{"formula": "Ce₃Al", "sg": "Pm-3m", "xc": "DFT (r2SCAN)", "imaginary part of the interband dielectric function at 0.5 eV": 68, "imaginary part of the interband dielectric function at 0.75 eV": 62, "imaginary part of the interband dielectric function at 1 eV": 61, "imaginary part of the interband dielectric function at 1.25 eV": 59, "imaginary part of the interband dielectric function at 1.5 eV": 41, "imaginary part of the interband dielectric function at 2 eV": 29}
{"formula": "C₅H₇Cl₄N₂Sb", "sg": "P2₁/c", "xc": "r²SCAN+rVV10", "average atomic basin volume of antimony from Bader analysis [Å^3]": 21.5, "average atomic basin volume of carbon from Bader analysis [Å^3]": 10.2, "average atomic basin volume of nitrogen from Bader analysis [Å^3]": 15.2, "average atomic basin volume of hydrogen from Bader analysis [Å^3]": 4.8, "average atomic basin volume of chlorine from Bader analysis [Å^3]": 31.8}
{"formula": "YHfAl₄", "sg": "F-43m", "xc": "DFT (r2SCAN)", "electronic density of states at the Fermi level N(EF) [per eV per atom]": 0.27}
{"formula": "BaCm(PO4)2", "sg": "C2/c", "xc": "DFT (r2SCAN)", "absolute local spin moment on curium including SOC [μ_B]": 5.81, "total spin magnetization with SOC [μB per formula unit]": 5.83}
{"formula": "Y₂CoIr₄P₃", "sg": "P-4m2", "xc": "DFT (r2SCAN)", "total DOS at the Fermi energy calculated with SOC [per eV per atom]": 0.39, "cohesive energy including spin-orbit coupling [eV atom⁻¹]": 5.81}
{"formula": "Sr6CaH12", "sg": "R-3", "xc": "DFT (r2SCAN)", "plasma energy [eV]": 1.62, "root-mean-square Fermi velocity [×10⁵ m/s]": 2.90, "figure of merit ρ0λ [×10⁻¹⁶ Ω m²]": 58.8, "min. plasma freq. [eV]": 1.60, "largest principal plasma frequency [eV]": 1.63, "ρ × λ (best axis) [×10⁻¹⁶ Ω m²]": 57.9}
{"formula": "Ba2OTe", "sg": "P4/nmm", "case": "holes", "xc": "HSE06 + SOC", "Seebeck coefficient S at T = 600 K and doping concentration 1e+18 cm⁻³ [μV K⁻¹]": 649, "Seebeck coefficient S at T = 600 K and doping concentration 1e+19 cm⁻³ [μV K⁻¹]": 452, "Seebeck coefficient S at T = 600 K and doping concentration 1e+20 cm⁻³ [μV K⁻¹]": 259, "Seebeck coefficient S at T = 600 K and doping concentration 1e+21 cm⁻³ [μV K⁻¹]": 99}
{"formula": "CrHfSe₄", "sg": "P2/m", "xc": "r²SCAN+rVV10", "abs(CQ) for Hf [MHz]": 560, "highest nuclear quadrupole resonance frequency of hafnium [MHz]": 120}